| Formula | Symmetry | Theory | Result |
|---|---|---|---|
| MgSiAsP | I2_12_12_1 | r2SCAN+rVV10 | volume of the conventional unit cell 350.6 Å³; number of formula units Z 4 |
| TiNbB4 | P6/mmm | r2SCAN | volume of the conventional unit cell 160.0 Å³; number of formula units Z 3 |
| Sn6Te4S5 | P1 | rev-vdW-DF2 | volume of the conventional unit cell (Z = 1) 409.1 Å³; volume per atom 27.28 Å³ |
| In3Ga2P2Sb3 | R3m | HSE06 | volume of the conventional unit cell (hexagonal axes) 866.9 Å³; number of formula units Z 3 |
| defect chalcopyrite Ga2ZnS4 | I-4 | LDA | volume of the conventional unit cell 276.2 Å³; number of formula units Z 2 |
| Ce-Hf-W-Re compound Ce2Hf4W9Re3 | P-3m1 | PBE | volume of the conventional unit cell (Z = 1) 338.0 Å³; volume per atom 18.78 Å³ |
| rubidium calcium magnesium fluoride Rb2CaMgF6 | Fm-3m | PBEsol | volume of the conventional unit cell (40 atoms) 608.1 Å³; volume per atom 15.20 Å³ |
| CoCu3Ni | Cm | PBEsol | volume of the conventional unit cell 109.4 Å³; number of formula units Z 2 |
| HgCuNaSiS4 | I-4 | HSE06 | volume of the conventional unit cell 347.7 Å³; number of atoms in the cell 16 |
| NbTa2GeSi5 | C2 | PBEsol | volume of the conventional unit cell 262.3 Å³; number of formula units Z 2 |
| magnesium lanthanum zinc phosphide Mg2LaZnP3 | P6_3/mmc | BEEF-vdW | volume of the conventional unit cell (Z = 2) 322.6 Å³; volume per atom 23.04 Å³ |
| ordered Cd0.5Zn0.5O | R-3m | PBEsol | volume of the conventional unit cell (hexagonal axes) 134.8 Å³; number of atoms in the cell 12 |
| SbAs3 | C2/m | r2SCAN+rVV10 | volume of the conventional unit cell (Z = 4) 407.7 Å³; volume per atom 25.48 Å³ |
| LiSiGeAs3 | Cc | PBEsol | volume of the conventional unit cell (Z = 4) 529.3 Å³ |
| scandium nickel rhodium boride Sc2Ni2Rh4B | I4/mmm | r2SCAN | volume of the conventional unit cell (Z = 2) 240.3 Å³; volume per atom 13.35 Å³ |
| SrGe4O9 | P321 | HSE06 | volume of the conventional unit cell (Z = 3) 537.2 Å³; volume per atom 12.79 Å³ |
| C5N3Cl3 | Cmcm | r2SCAN+D4 | volume of the conventional unit cell 786.7 Å³; number of formula units Z 4 |
| lead tin magnesium sulfide PbSnMgS3 | I4mm | PBEsol | volume of the conventional unit cell (Z = 2) 274.8 Å³ |
| HgCsSbCl6 | P312 | HSE06 | volume of the conventional unit cell (Z = 1) 329.0 Å³ |
| hafnium niobium tin sulfide HfNbSnS6 | R3 | LDA | volume of the conventional unit cell (hexagonal axes, Z = 3) 555.8 Å³; volume per atom 20.59 Å³ |
| SnCd2S2Te | P-3m1 | PBEsol | volume of the conventional unit cell (6 atoms) 140.5 Å³ |
| barium strontium tin oxide BaSr2Sn3O9 | P4/mmm | PET-OMAD-S (machine-learned potential) | volume of the conventional unit cell 203.9 Å³; number of atoms in the cell 15; volume per atom 13.59 Å³ |
| Sn2OsRu3TaY | R3m | r2SCAN | volume of the conventional unit cell (hexagonal axes) 403.7 Å³; number of atoms in the cell 24 |
| Co-Al compound CoAl | P-6m2 | PBE | volume of the conventional unit cell 24.59 Å³; number of formula units Z 1 |